DFT (PBEsol) run on NaLiCd2I6 (Cm) finished: conventional cell volume = 734.4 Å³, number of formula units Z = 2
r2SCAN+rVV10 run on Hg2CdZnSe4 (I-4) finished: conventional cell volume (16 atoms) = 432.2 Å³
AM05 run on SnS (Pnma) finished: conventional cell volume = 189.3 Å³, number of atoms in the cell = 8
r2SCAN+rVV10 run on trigonal Pd3H2 (P-3m1) finished: conventional cell volume (Z = 1) = 49.15 Å³
PET-OMat-S (machine-learned potential) run on PdCo3 (Pm-3m) finished: conventional cell volume = 48.47 Å³, number of formula units Z = 1
DFT-LDA run on hexagonal Ta4Al3 (P6/mmm) finished: conventional cell volume = 111.8 Å³, number of formula units Z = 1
DFT (r2SCAN) run on cubic Cd6HfO8 (Fm-3m) finished: conventional cell volume (Z = 4) = 827.4 Å³
DFT (r2SCAN) run on hexagonal LiPdSb (P63/mmc) finished: conventional cell volume = 106.7 Å³, number of atoms in the cell = 6
optB88-vdW run on hexagonal Sn2Se (P63/mmc) finished: conventional cell volume = 163.6 Å³, number of formula units Z = 2
r2SCANh run on orthorhombic NaCu5S3 (Cmcm) finished: conventional cell volume (Z = 4) = 609.1 Å³, volume per atom = 16.92 Å³
r2SCAN+rVV10 run on CoFeS2 (Aem2) finished: conventional cell volume (Z = 4) = 282.7 Å³, volume per atom = 17.67 Å³
DFT (r2SCAN) run on orthorhombic Fr2CmO3 (Cmc21) finished: conventional cell volume = 598.3 Å³, number of atoms in the cell = 24
PET-OMat-S (machine-learned potential) run on orthorhombic Rh2CuSi (Immm) finished: conventional cell volume (8 atoms) = 102.2 Å³, volume per atom = 12.77 Å³
rev-vdW-DF2 run on NaLiHSiB3O8 (P21/c) finished: conventional cell volume = 596.4 Å³, number of formula units Z = 4
DFT (r2SCAN) run on triclinic NaSi6N4 (P1) finished: conventional cell volume = 591.8 Å³, number of atoms in the cell = 44
DFT (r2SCAN) run on tetragonal NaBaTaVO6 (P4/nmm) finished: conventional cell volume = 244.0 Å³, number of formula units Z = 2